DFT results

compound & symmetry & functional & remark & result \\
\hline
Rh$_3$Ru$_4$ & I4/mmm & PET-OMat-S (machine-learned potential) & - & conventional cell volume 194.5 Å³; number of formula units Z 2 \\
BaZn3In & I4mm & SevenNet-l3i5 (machine-learned potential) & - & conventional cell volume (10 atoms) 250.2 Å³ \\
KTlGa2S4 & C2/c & r²SCAN+rVV10 & - & conventional cell volume 1569 Å³; number of formula units Z 8 \\
SnCdMgGeO$_6$ & R3 & GGA-PBEsol & - & conventional cell volume (hexagonal axes) 329.2 Å³; number of atoms in the cell 30 \\
Zn$_3$Cu$_8$Si & P1 & r²SCAN & - & conventional cell volume (Z = 1) 143.9 Å³; volume per atom 11.99 Å³ \\
CuAu-ordered AlCuS$_2$ & - & SCAN+rVV10 & - & conventional cell volume (4 atoms) 72.09 Å³ \\
In2TeSe & I41/amd & r²SCAN+rVV10 & - & conventional cell volume 436.6 Å³; number of formula units Z 4 \\
Zn$_6$AuCa$_2$ & P-3m1 & SOGGA & - & conventional cell volume 160.6 Å³; number of atoms in the cell 9 \\
Pb$_2$Au$_2$CaSr & P-3m1 & OFR2 & - & conventional cell volume 155.5 Å³; number of atoms in the cell 6 \\
KCa2N6 & I4/mmm & r²SCAN & - & conventional cell volume 251.5 Å³; number of atoms in the cell 18 \\
WMoV$_4$Ti$_2$Si$_4$ & Cm & MACE-MPA-0 (machine-learned potential) & - & conventional cell volume 330.3 Å³; number of formula units Z 2 \\
ScSeS & P-1 & r²SCAN & - & conventional cell volume (6 atoms) 128.9 Å³; volume per atom 21.49 Å³ \\
HfCoNiIn & F-43m & GGA-PBEsol & - & conventional cell volume (Z = 4) 235.8 Å³ \\
Mn$_2$SiO$_4$ & Fd-3m & SevenNet-l3i5 (machine-learned potential) & not the ground state & conventional cell volume 618.7 Å³; number of formula units Z 8 \\
ThCr2Si2-type Zn$_2$BaP$_2$ & - & PET-MAD-S 1.6 (machine-learned potential) & - & conventional cell volume (10 atoms) 212.5 Å³ \\
TiLi$_2$S$_3$ & C2/c & r²SCAN & - & conventional cell volume (Z = 4) 389.0 Å³; volume per atom 16.21 Å³ \\